Computed values

According to r2SCAN, the (210) surface of NiPdTe (space group Pnma) (remark: on (210), S next to Ni, H to Ni and Pd) has a dissociation barrier of adsorbed H₂S (r2SCAN) of 0.43 eV and a r2SCAN transition-state energy for H₂S dissociation of -0.018 eV.